* orthorhombic TaWAl3Si (space group #20): r2SCAN meta-GGA unit cell volume 366.2 Å³, number of atoms in the cell 24
* tetragonal Sn4O5 (space group #87): DFT (PBEsol) unit cell volume (Z = 2) 285.9 Å³
* tetragonal SnAl7 (space group #123): r2SCAN meta-GGA unit cell volume (8 atoms) 138.9 Å³
* Mg4HgSeTe4 (space group I-4): PBEsol+D3 unit cell volume 630.5 Å³, number of formula units Z 2, volume per atom 31.53 Å³